Compound; Symmetry; Case; Functional; Remark; Result
Cs2CaH2F2; I4/mmm; -; PBE0+SOC; without LO-TO splitting; highest optical phonon frequency at Γ 904 cm-1
Cu9Ga2Al; P4/mmm; -; r2SCAN; metallic, and in good metals electrons carry most of the heat; "Pugh's ductility index (B/G) 3.29; vl 5.00 km s⁻¹; transverse speed of sound 2.33 km s⁻¹; Debye-averaged speed of sound 2.62 km s⁻¹; Debye temperature 340 K; minimum lattice contribution to the thermal conductivity 1.0 W/m-K"
amorphous Sb33As17Se50; -; -; r2SCAN+rVV10; a learned potential made the glass; "dens. 5.175 g cm⁻³; Young modulus 20.955 GPa; mean coordination number (MCN) 2.617; mean nearest-neighbour bond distance 2.613 Å; energy of formation from the elements -0.112 eV/atom"
C6H12O14P2Zn; P-1; -; r2SCAN+rVV10; -; "elastic stiffness constant C44 13.0 GPa; elastic stiffness constant C55 28.9 GPa; elastic stiffness constant C66 20.4 GPa; elastic stiffness constant C14 -1.5 GPa; elastic stiffness constant C15 -10.7 GPa; elastic stiffness constant C16 0.0 GPa"
AgBa2Mg4Sn3; P-4m2; -; r2SCAN; -; interband ε2 averaged over 800–2500 nm 17
B7F64FeSb7Ta; Pm; (11-1)-oriented surface; r2SCAN+rVV10; -; surface energy 0.18 J m⁻²
IrRhZnAl; F-43m; -0.8% biaxial strain in the (110) plane; HSE06; -; lowest zone-center optical phonon frequency (negative if imaginary) 187.6 cm-1
Ca2NiSi; Amm2; double counting: fixed, bands: r2scan, kelvin: 600; r2SCAN+DMFT at 600 K with a fixed double counting, paramagnetic; -; "DMFT gap in the paramagnetic phase 0.0 eV; DMFT quasiparticle mass enhancement m*/mb 1.08; DMFT persistent local moment 0.04 μ_B; instantaneous local moment from dynamical mean-field theory 0.856 μ_B"